1. orthorhombic RbSb (space group P2_12_12_1): BLYP volume of the conventional unit cell 777.3 Å³, number of atoms in the cell 16
2. Cs2RbKF4 (space group P2/m): PBEsol volume of the conventional unit cell (8 atoms) 186.4 Å³
3. rhombohedral InGaN2 (space group R3m): HSE06 volume of the conventional unit cell (hexagonal axes) 321.4 Å³, number of formula units Z 6, volume per atom 13.39 Å³
4. tetragonal Y2CoCuC (space group P4/mmm): r2SCAN volume of the conventional unit cell 87.70 Å³, number of formula units Z 1
5. hexagonal CoNiAs (space group P-62m): MACE-MPA-0 (machine-learned potential) volume of the conventional unit cell (Z = 3) 110.9 Å³, volume per atom 12.32 Å³
6. trigonal LaAgSeSO8 (space group P3m1): SevenNet-l3i5 (machine-learned potential) volume of the conventional unit cell 197.9 Å³, number of atoms in the cell 12
7. Ti5Mo4Ir (space group P4/mmm): PBEsol volume of the conventional unit cell 151.0 Å³, number of formula units Z 1, volume per atom 15.10 Å³
8. tetragonal CoN (cobalt mononitride) (space group P4_2/mnm): r2SCAN volume of the conventional unit cell 82.88 Å³, number of formula units Z 4, volume per atom 10.36 Å³